Ba5Se4S (space group Immm)
functional: r2SCAN+rVV10
me* along b: 0.41 m_e
a-axis electron effective mass: 0.43 m_e
electron effective mass me* along the c direction: 0.47 m_e

La2YNi2 (space group Cmmm)
functional: r²SCAN
bandwidth of hyperbolic dispersion: 0.00 eV
average interband ε₂ between 800 and 2500 nm: 43

BaSrZn2O2Se2 (space group P3m1)
functional: r²SCAN
remark: signs depend on the cell's orientation
Pockels tensor component r33: -3.30 pm/V
Pockels tensor component r22: 0.67 pm/V
Pockels tensor component r13: -0.19 pm/V
Pockels tensor component r51: -0.18 pm/V

SrZnHf2N4 (space group Cmcm)
functional: HSE06 + spin-orbit coupling
undoped electrical conductivity over relaxation time at 900 K: 0.00036 ×10¹⁸ per Ω m s

Ru4Ir5Co3 (space group P3m1)
functional: r2SCAN+rVV10
remark: doubtful
net μ_spin per cell: 16.27 Bohr magnetons

FeRh4ZnAl2 (space group P4/mmm)
functional: r²SCAN
average Bader volume of Fe: 9.9 Å3
average Bader volume of Rh: 18.8 Å3
average Bader volume of Zn: 10.3 Å3
average Bader volume of Al: 5.4 Å3

Cs2Mg3AcF12 (space group R-3m)
functional: r²SCAN
DOS at EF with SOC: 0.70 per eV per atom

FeCoRuAl (space group F-43m)
functional: r²SCAN
formation enthalpy: -0.36 eV per atom

CSe2 (space group P4_2/mnm)
functional: G0W0+BSE
lowest direct exciton binding energy: 1.467 eV
excitation energy of the lowest-lying bright excitonic state: 3.048 eV
n at 589 nm including e–h interaction: 2.134

Zn3GaAlSe6 (space group R3)
functional: r²SCAN
distance to the convex hull: 22 meV per atom
E_coh per atom: 3.21 eV per atom
D_calc: 4.83 g/cm³

K3VCl7 (space group Cm)
functional: r2SCAN+U+rVV10
3p orbital population per K atom (occupied states): 6.0
K 3p-band center vs. VBM (occupied states): -11.80 eV
3d orbital population per V atom (occupied states): 3.3
V 3d-band center vs. VBM (occupied states): -2.62 eV
3p orbital population per Cl atom (occupied states): 5.5
Cl 3p-band center vs. VBM (occupied states): -1.70 eV

Nb6RuZn (space group Pm-3)
functional: r²SCAN
average Bader volume of Nb: 16.4 Å3
average Bader volume of Ru: 21.2 Å3
average Bader volume of Zn: 16.5 Å3

LiW6CCl18 (space group P1)
functional: r2SCAN+U
stiffness matrix element C45: -0.3 GPa
stiffness matrix element C46: -0.4 GPa
stiffness matrix element C56: 0.0 GPa

Mg2Rh5GaB2 (space group P4/mbm), neutral B monovacancy (V(B)), boron chemical potential at its upper limit
functional: r²SCAN
ΔEf: 1.89 eV

HfZrCS (space group R3m)
functional: RPA@r2SCAN
remark: doubtful: it includes the strain energy of another functional's geometry
formation enthalpy: -1.54 eV per atom

SrCuMnS3 (space group P21/m)
functional: HSE06
theoretical band gap Eg: 0.00 eV

ZnFe2O4 (space group I4_1/amd)
functional: PBEsol+DMFT
theoretical band gap Eg: 3.73 eV
experiment: ZnFe2O4 (spinel, Fd-3m): band gap 1.92 eV

ZrTiAu (space group I4mm)
functional: r²SCAN
wavenumber of the lowest-lying optical phonon at the Brillouin zone centre (negative if imaginary): 107.8 1/cm

antiperovskite Mn3GaC, double counting: fixed, bands: r2scan, kelvin: 600
functional: r2SCAN+DMFT at 600 K with a fixed double counting, paramagnetic
DMFT spectral gap in the paramagnetic state: 0.0 eV
largest long-lived local moment of the paramagnet along a single axis from dynamical mean-field theory: 1.12 Bohr magnetons
maximum DMFT instantaneous local moment √⟨m_z²⟩: 2.19 Bohr magnetons

Ti4Ni3Ru (space group P4/mmm)
functional: r²SCAN
magnetic moment per atom: 0.00 Bohr magnetons per atom

Mn2Rh3Pt4 (space group C2/m)
functional: r²SCAN
shear modulus: 101 GPa
Young's modulus (Y): 264 GPa
Poisson's ratio (μ): 0.30
D_calc: 15.3 g/cm³
hydrostatic bulk modulus: 224 GPa
universal anisotropy: 0.43

hexagonal perovskite Ba3LaRu2O9, neutral Ru self-interstitial (Ru(i)), supercell size: 30 atoms
functional: HSE03
net μ_spin per cell: 6 Bohr magnetons
highest spin moment of any atom: 1.121 Bohr magnetons

K3SbTe3 (space group P2_13)
functional: r2SCAN+rVV10
NN Sb–Te separation: 2.80 Å
NN K–Te separation: 3.46 Å

PtSeS (space group P2_1/m)
functional: r2SCAN+rVV10
monolayer electron affinity: 4.48 eV
overall nucleus-to-nucleus thickness of the 2D sheet: 2.67 Å
layer strain upon isolation from the bulk: -0.9 %
center-to-center distance between adjacent layers in the bulk: 5.27 Å
closest atomic contact between neighboring layers: 3.41 Å

MnAl2Te4 (space group I-42m)
functional: r2SCAN+rVV10
B0: 35 GPa

MgGa2Cl8 (space group C2/c)
functional: r2SCAN+rVV10
me*: 0.57 m_e

Rb2NaCoF6 (space group Immm)
functional: r2SCAN+U
distance to the convex hull: 0.0 meV per atom
D_calc: 4.11 g/cm³

Fr2Ni3S4 (space group Fmmm)
functional: HSE06
theoretical minimum direct energy gap: 2.78 eV
theoretical SOC-corrected band gap: 2.41 eV
theoretical direct band gap with SOC: 2.78 eV

Cs2Ce2S5 (space group Cmce)
functional: r2SCAN+rVV10 shifted to the HSE06 gap
long-wavelength refractive index: 2.80
electronic contribution to the dielectric constant: 7.83
n at 589 nm: 2.88
Δn(λ → ∞): 0.578
Δn(589 nm): 0.483
lowest photon energy with direct absorption coefficient α_dir ≥ 1 μm⁻¹: 1.46 eV

PbGe2F6 (space group C2/m)
functional: r²SCAN
formation enthalpy: -2.33 eV per atom

Ba2Sc2Bi2As (space group I4/mmm)
functional: r2SCAN+rVV10
ρλ along the worst axis: 62.9 ×10⁻¹⁶ Ω m²

Ba2Zn2SiIn (space group P-6m2)
functional: r²SCAN
wavenumber of the lowest-lying optical phonon at the Brillouin zone centre (negative if imaginary): 51.67 1/cm